Within DFT-r2SCAN, δ-yttrium dihydride is found to have a minimum yttrium–hydrogen bond distance d_min of 2.25 Å.
2H delafossite copper indium oxide (at 300 K) was studied in DFT-r2SCAN, where its frequency ω at which the normalized cumulative κL reaches 50% equals 56 cm^-1 and its frequency ω at which the normalized cumulative κL reaches 90% equals 145 cm^-1.
Within DFT-r2SCAN, TiFeAs [Pnma] is found to have a mean Ti Bader volume of 10.5 Å3, a mean Fe Bader volume of 12.4 Å3 and a mean As Bader volume of 19.5 Å3.
Within DFT-r2SCAN, MgMn2Pd9 [P4/mmm] is found to have an average net Bader charge per Mg atom of 1.62 e, an average net Bader charge per Mn atom of 0.98 e and an average net Bader charge per Pd atom of -0.40 e.
Within DFT-r2SCAN, Y2NiIr4Ge3 [P-4m2] (remark: metallic, and in good metals electrons carry most of the heat) is found to have a B/G ratio of 3.37, a speed of sound (longitudinal) of 4.61 km/s, a speed of sound (transverse waves) of 2.13 km/s, a mean acoustic wave velocity of 2.40 km/s, a TD of 276 K and a κph,min of 0.74 W m⁻¹ K⁻¹.
Within r2SCAN+rVV10, hexagonal Hf2S(0001) on cubic LaSn3(111) is found to have a work of separation of 2.89 J/m², a minimum distance across the interface d_min of 3.09 Å and a work function of Hf2S minus that of LaSn3 of 0.76 eV.
Within r2SCAN+rVV10, C6H6IKO4S [P21/c] is found to have an effective mass of electrons in the layer plane of 4.0 m_e, an electron DOS effective mass of 5.6 m_e, a conduction-band effective DOS at 300 K of 3.4e+20 cm^-3, an energy separation to the next conduction band of 0.00 eV, a valence-band hole effective mass of 4.1 m_e and an in-plane hole effective mass m*h,∥ of 2.7 m_e.
Within r2SCAN+rVV10, strontium phosphide (Sr3P2) [Ia-3] (at 600 K) is found to have a frequency ω at which the normalized cumulative κL reaches 90% of 75 cm^-1.
ThSc3Ru4 [R-3m] was studied in DFT-r2SCAN, where its ρ equals 9.10 g/cm3, its formation energy with respect to competing phases equals -23 meV per atom, its atomisation energy per atom equals 6.02 eV atom⁻¹ and its DOS at EF equals 0.41 per eV per atom.
orthorhombic perovskite cesium strontium chloride was studied in r2SCAN+rVV10, where its K0 equals 24 GPa.
Within r2SCAN+rVV10, Cu2CrSe4 [I-42m] (at 600 K) is found to have a lattice heat conductivity of 2.1 W m⁻¹ K⁻¹, an isotopically pure κph of 2.1 W m⁻¹ K⁻¹, a lattice contribution to the thermal conductivity with 100 nm grains of 1.6 W m⁻¹ K⁻¹, a lattice thermal diffusivity (D_lat) of 1.1 mm²/s, a volumetric specific heat at constant volume of 1.86 MJ/(m³ K) and an anharmonic linewidth/frequency (heat-capacity-weighted, %) of 3.6.
hafnium molybdate (HfMo2O8) [P-31c] was studied in r2SCAN+rVV10 with HSE06 band edges, where its n-type pinning energy below the conduction band minimum equals 0.45 eV.
Within r2SCAN with HSE06 band edges, lithium on the zinc site in Mg2ZnSeS2 [Cmc2_1] (remark: further charges may be stable) is found to have an emission linewidth at 300 K for electron capture by the 0 charge state of 0.48 eV.
MgIn2S4 [Fd-3m] was studied in DFT-r2SCAN, where its electronic part of the relative permittivity (εel) equals 5.61, its ε_ionic equals 5.78, its refraction index equals 2.37, its optical anisotropy Δn equals 0.000, its below-gap reflectance equals 0.165 and its electronic contribution to the polarizability equals 22.8 Å³ per formula unit.
Within DFT-r2SCAN, Co4Pt5 [I4/mmm] is found to have a bulk modulus of elasticity of 222 GPa.
Ag3Zn3Ga2 [C2/m] was studied in DFT-r2SCAN, where its optical dielectric constant (real part, 633 nm) equals -21 and its imaginary part of the dielectric function at 633 nm equals 25.
Within r2SCAN with spin–orbit coupling, p-type carriers in La2BiN [P4/nmm] (remark: The undoped crystal's own electrons and holes change the coefficient by 10 μV/K or more up to 10²⁰ per cm³ at 300 K, up to 10²⁰ at 600 K and up to 10²¹ at 900 K, and the second set's often at heavier doping and lower temperature too. Those values, of which some even have their sign reversed, hang on the overlap, and on giving electrons and holes the same relaxation time. r2SCAN can close a real gap) is found to have a thermoelectric power (TEP) at 600 K with doping of 1e+18 per cubic centimetre of -7 uV/K, a thermoelectric power (TEP) at 600 K with doping of 1e+19 per cubic centimetre of -5 uV/K, a thermoelectric power (TEP) at 600 K with doping of 1e+20 per cubic centimetre of 16 uV/K and a thermoelectric power (TEP) at 600 K with doping of 1e+21 per cubic centimetre of 74 uV/K.
Within HSE06 with spin–orbit coupling, p-type carriers in SrHgO2 [R-3m] is found to have a maximum power factor divided by relaxation time at 300 K of 17 ×10¹⁰ W/(m K² s), a maximum power factor divided by relaxation time at 600 K of 50 ×10¹⁰ W/(m K² s) and a maximum power factor divided by relaxation time at 900 K of 72 ×10¹⁰ W/(m K² s).
Within Eliashberg theory (on r2SCAN's linear response, with PBEsol's spin-orbit correction), Y3Ru2Hg [P4/mmm] is found to have an electronic heat capacity coefficient calculated with r2SCAN, after any correction for spin-orbit interaction of 11.19 mJ/(mol K²), a r2SCAN superconducting critical temperature from the anisotropic Eliashberg equations with any spin–orbit coupling (SOC) correction applied of 0.2 K, an electron-phonon coupling constant of 0.36, an isotropic Migdal–Eliashberg critical temperature of 0.0 K, an electron–phonon coupling constant times mean square phonon energy (r2SCAN, including any spin–orbit correction) of 56 meV² and an ω_log (r2SCAN, with any SOC correction) of 9.7 meV.
Within DFT-r2SCAN, Au8Sb [I4/mmm] is found to have an unscreened intraband plasma energy of 5.99 eV, a minimum unscreened plasma energy over polarizations of 5.69 eV, a plasmonic quality factor −ε1/ε2 at 633 nm of 1.3, a solar absorptance of an opaque sample of 26 %, a visible light transmittance of a 10 nm film of 32 % and an energy width ΔE of the hyperbolic window of 0.00 eV.
ordered GaP0.2As0.2Sb0.6 [R3m] (+0.8% biaxial strain in the (10-10) plane) was studied in r2SCAN0+SOC, where its atomic volume equals 26 Å³ per atom.
amorphous Si0.176B0.147C0.676:H (32 at.% H, 2.359 g/cc) was studied in r2SCAN+rVV10 (remark: a learned potential made the glass), where its vibrational specific heat (harmonic, T = 500 K) equals 1.43 J/(g K) and its vibrational specific heat (harmonic, T = 600 K) equals 1.60 J/(g K).
CsYTiSe4 [P2_1/m] was studied in r2SCAN+rVV10, where its zz component of the Ti electric-field-gradient tensor in its principal axis system equals -2.49 ×10²¹ V/m², its quadrupole asymmetry parameter for titanium equals 0.88, its modulus of the titanium nuclear quadrupole coupling e²Qq/h equals 14.9 MHz and its highest zero-field quadrupole resonance frequency of the Ti nuclei equals 2.93 MHz.
Within DFT-r2SCAN, LaAlSi [P-6m2] is found to have a C_abs/V of a small sphere in water (400–700 nm) of 17 μm²/μm³ and a C_abs/V of a small sphere in water (700–1350 nm) of 4.6 μm²/μm³.
KHoP4O12 [C2/c] (at 300 K) was studied in DFT-r2SCAN, where its lattice heat conductivity equals 1.3 W m⁻¹ K⁻¹, its isotopically pure κph equals 1.4 W m⁻¹ K⁻¹, its lattice contribution to the thermal conductivity with 100 nm grains equals 1.2 W m⁻¹ K⁻¹, its lattice thermal diffusivity (D_lat) equals 0.65 mm²/s, its volumetric specific heat at constant volume equals 2.07 MJ/(m³ K) and its anharmonic linewidth/frequency (heat-capacity-weighted, %) equals 4.0.
Within DFT-r2SCAN, ordered TiGe1.5Si0.5 [C222_1] is found to have an atomic volume of 15 Å³ per atom.
Within DFT-PBEsol, Hf2AuIn [I4/mmm] is found to have a DOS within ~0.4 eV of EF of 0.834 states/eV per atom.
Within DFT-HSE06, ordered Cd2SnSe0.5Te2.5 [P3m1] (on the lattice of Pb4Sn2SeTe5) is found to have a theoretical bandgap energy of 0.4 eV.
La6RuRhIr2 [R3] was studied in DFT-r2SCAN, where its Drude plasma energy ħΩ_p equals 2.63 eV, its Fermi velocity vF (rms) equals 3.92 ×10⁵ m/s, its product of resistivity and mean free path equals 29.7 ×10⁻¹⁶ Ω m², its min. plasma freq. equals 2.49 eV, its maximum plasma frequency equals 2.87 eV and its ρλ product along the best axis equals 26.0 ×10⁻¹⁶ Ω m².
Within DFT-PBEsol, antifluorite Be2Si is found to have a theoretical bandgap energy of 0.0 eV.
Sm3Tb(PO4)4 [Cm] was studied in DFT-r2SCAN, where its b-axis hole mass mh,b equals 2.6 m_e, its [10−1] hole mass equals 2.8 m_e and its [101] hole mass equals 8.5 m_e.
Within DFT-r2SCAN, Cd2Sn2BiSb3 [C2] is found to have an atomic volume of 36 Å³ per atom.